r2SCAN+rVV10 run on SrBa₂S₃ (space group P3̄m1), at a temperature of 300 K finished: lattice thermal conductivity = 5.0 W/(m K), isotopically pure lattice thermal conductivity = 5.0 W/(m K), lattice thermal conductivity in 100 nm grains = 2.9 W/(m K), lattice thermal diffusivity = 3.9 mm²/s, isochoric heat capacity = 1.29 MJ/(m³ K), heat capacity weighted anharmonic linewidth percent of frequency = 1.8
r2SCAN+rVV10 run on MnAgTe₂ (space group Ibam) finished: magnetisation = 0.42 T, spin polarisation at Fermi level = 100 %
r2SCAN meta-GGA run on Y₂BaGeN₄ (space group Cmcm), at a temperature of 300 K finished: median free path (heat carriers) = 46 nm, median speed (heat carriers) = 3.1 km/s, median lifetime (heat carriers) = 16 ps
r2SCAN meta-GGA run on CA2 (CaAl₄O₇) (space group C2/c), at a temperature of 300 K finished: lattice thermal conductivity (a) = 6.0 W/(m K), lattice thermal conductivity (b) = 5.6 W/(m K), lattice thermal conductivity (c) = 8.3 W/(m K)
r2SCAN meta-GGA run on AuPd₂Sb (space group P4/mmm) finished: field gradient Vzz (Pd) = -2.63 ×10²¹ V/m², field gradient's asymmetry (Pd) = 0.00, quadrupole coupling size (Pd) = 42.0 MHz, highest NQR line (Pd) = 12.6 MHz, field gradient Vzz (Sb) = 1.78 ×10²¹ V/m², field gradient's asymmetry (Sb) = 0.00
HSE06 hybrid DFT run on CuNi₄Sc (space group F4̄3m), at 2 GPa finished: lowest optical phonon at the zone centre (negative if imaginary) = 122.0 cm⁻¹
r2SCAN meta-GGA run on LaNiGeSi2 (space group I4mm) finished: field gradient Vzz (Si) = 5.01 ×10²¹ V/m², field gradient's asymmetry (Si) = 0.05
r2SCAN+rVV10 run on CaSr₂BaSb₂O (space group I4mm), at a temperature of 300 K finished: lattice thermal conductivity within one 100 nm grain (a) = 2.1 W/(m K), lattice thermal conductivity within one 100 nm grain (b) = 2.1 W/(m K), lattice thermal conductivity within one 100 nm grain (c) = 0.64 W/(m K)
r2SCAN meta-GGA run on VW (space group Cmme) finished: transverse speed of sound in a polycrystal = 2.782 km/s, elastic Debye temperature = 378.9 K
r2SCAN with HSE06 band edges run on palmierite-type tribarium phosphate, F atom occupying an O lattice site, 6c site (0, 0, 0.33), most favorable growth conditions for this defect finished: formation energy with Fermi level in mid gap = 0.95 eV
r2SCAN meta-GGA run on Al₂Au₄CuSc (space group R3̄m) finished: field gradient Vzz (Sc) = -0.44 ×10²¹ V/m², field gradient's asymmetry (Sc) = 0.00, quadrupole coupling size (Sc) = 2.32 MHz, highest NQR line (Sc) = 0.496 MHz, field gradient Vzz (Al) = 1.41 ×10²¹ V/m², field gradient's asymmetry (Al) = 0.00
r2SCAN meta-GGA run on GaTiZr (space group P6₃/mmc) finished: interband ε2 (3 eV) = 14, interband ε2 (5 eV) = 7.8
r2SCAN meta-GGA run on Mn₂NbC₂ (space group R3̄m) finished: formation energy = -0.2 eV/atom
r2SCAN meta-GGA run on Hf₂CP (space group R3̄m) finished: formation energy = -1.2 eV/atom
r2SCAN+rVV10 run on C₅H₅O₃N (space group P1̄) finished: calculated band gap = 3.6 eV
r2SCAN meta-GGA run on W₄UC₄ (space group P4/m) finished: net spin moment (with spin-orbit coupling) = 0.04 μB per formula unit
HSE06 hybrid DFT run on ZnYAsO (space group P4/nmm), O vacancy (remark: further charges may be stable) finished: transition level above valence band (+2/+1) = 0.37 eV, transition level below conduction band (+2/+1) = 1.43 eV, transition level above valence band (+1/0) = 1.09 eV, transition level below conduction band (+1/0) = 0.71 eV
r2SCAN+rVV10 run on ZnSnAs₂ (100)/InGaP₂ (001) [zincblende (100)], lattice match 4 (remark: not checked against measurements) finished: valence offset (film less substrate) = 0.45 eV, conduction offset (film less substrate) = -0.65 eV
HISS run on Co₅Ir₄ (110) (space group I4/mmm), slab thickness = 11.0 Å finished: density of states within about 0.2 eV of the Fermi level = 0.397 states/eV per atom, spin polarisation near the Fermi level = -1.29 %, largest spin moment on one atom = 2.179 μB
r2SCAN+rVV10 run on Cd₂HgTe₃ (space group Cc) finished: elastic constant (C44) = 11.7 GPa, elastic constant (C55) = 11.7 GPa, elastic constant (C66) = 15.6 GPa, elastic constant (C15) = 5.5 GPa, elastic constant (C25) = -5.6 GPa, elastic constant (C35) = -0.1 GPa
r2SCAN meta-GGA run on V2MoO8 (space group C2/m) finished: energy above hull = 74 meV/atom, cohesive energy = 5.68 eV/atom, density = 3.94 g/cm³
r2SCAN meta-GGA run on Ga₃Cu₂NiZr₂Sc (space group Amm2) finished: elastic constant (C11) = 142 GPa, elastic constant (C12) = 129 GPa, elastic constant (C13) = 123 GPa, elastic constant (C22) = 202 GPa, elastic constant (C23) = 65.0 GPa, elastic constant (C33) = 202 GPa
r2SCAN meta-GGA run on Sc3Cu2Ga4 (space group C2/m) finished: calculated band gap = 0.0 eV
r2SCAN meta-GGA run on Zr3InC (space group Cmcm), (011) surface, ending in Zr over Zr and Zr finished: tensile surface stress averaged over directions = 1.3 N/m